First-principles data

monoclinic Li3MnFe2O6 (C2/m, no. 12) by r2SCAN+U -> net magnetic moment 0.00 μB per formula unit
Fr2MoCuI6 (Fm-3m) by DFT-r2SCAN (remark: not the ground state) -> total magnetic moment 3.0 μB per formula unit
orthorhombic Ti2Au5As2 (Cmcm, no. 63) by r2SCAN+rVV10 -> magnetic moment 0.00 μB/formula unit
trigonal PtSi2O6 (P-3, no. 147) by DFT-r2SCAN -> net magnetic moment 0.00 μB per formula unit
rhombohedral Fe4CoAl2 (R-3m, no. 166) by DFT-r2SCAN -> total magnetic moment 10.78 μB per formula unit
tetragonal Pd21Ge8 (I41/a, no. 88) by DFT-r2SCAN -> total spin moment 0.00 μB/formula unit
tetragonal BaBe2P2 (I4/mmm, no. 139) by LAK -> total spin moment per formula unit 0.00 μB
tetragonal CeRh4In3 (P4/mmm, no. 123) by DFT-PBE -> magnetic moment 0.21 μB per formula unit
orthorhombic ZrRhPdCo (Pmmm, no. 47) by DFT-r2SCAN (remark: another spin order may be lower) -> total spin moment per formula unit 1.69 μB
cubic Fe2TaGa (Fm-3m, no. 225) by DFT-r2SCAN -> magnetic moment 0.00 μB/formula unit
dolerophanite (Cu2O(SO4)) by r2SCAN+U -> magnetic moment 0.00 μB per formula unit
MoReBe4 (F-43m) by DFT-r2SCAN -> magnetic moment 0.00 μB per formula unit
Fe2P-type Pd2Ge by DFT-PBEsol -> net magnetic moment per formula unit 0.00 μB
MnNb2O6 (C2/m) by DFT-HSE06 (remark: other calculations of this phase find no net moment) -> net moment 5.00 μB per formula unit
Mg2MoO4 (C2/c) by DFT-PBEsol (remark: another spin order may be lower) -> magnetic moment per formula unit 2.00 μB
LaYIn2Bi4 (Pm) by r2SCAN+rVV10 -> total magnetic moment 0.00 μB per formula unit
tetragonal MnFe5Ga4 (P4/mmm, no. 123) by DFT-PBEsol (remark: another spin order may be lower) -> magnetic moment per formula unit 4.33 μB
monoclinic Fe2Ta2TeSe5 (Pm, no. 6) by DFT-r2SCAN (remark: not the ground state) -> net moment per formula unit 5.87 μB
rhombohedral KNaMg2H6 (R32, no. 155) by DFT-r2SCAN -> net magnetic moment 0.00 μB per formula unit
rhombohedral Zr3VFe8 (R3m, no. 160) by DFT-r2SCAN -> total spin moment per formula unit 13.17 μB
rhombohedral TiInF6 (R-3m, no. 166) by optB88-vdW -> magnetic moment 0.00 μB per formula unit
rhombohedral RaSnCl6 (R-3, no. 148) by r2SCAN+rVV10 -> net magnetic moment 0.00 μB/formula unit
orthorhombic BaLaCuS3 (Pnma, no. 62) by DFT-r2SCAN -> total magnetic moment 0.00 μB/formula unit
monoclinic Pb2BiAuS4 (Cm, no. 8) by rev-vdW-DF2 -> total magnetic moment 0.00 μB/formula unit
ε-Cu3Sb by DFT-r2SCAN -> net moment 0.00 μB/formula unit
rhombohedral Ti4Ni3 (R-3, no. 148) by DFT-r2SCAN -> net moment 0.00 μB per formula unit
monoclinic Sr3SnGeN2 (P21/m, no. 11) by r2SCAN+rVV10 -> net moment 0.00 μB/formula unit
LiMg24Zr4 (I-43m) by DFT-r2SCAN -> total spin moment per formula unit 0.00 μB
Ru2CoCu5 (P3m1) by DFT (LDA) (remark: another spin order may be lower) -> net magnetic moment 1.02 μB per formula unit
Ba2SnGeO6 (P212121) by DFT-r2SCAN -> magnetic moment per formula unit 0.00 μB
tetragonal UCuP2 (I4/mmm, no. 139) by DFT-PBEsol -> total spin moment 1.60 μB per formula unit
monoclinic GaAl2Sb3 (Cc, no. 9) by r2SCANh -> net moment 0.00 μB/formula unit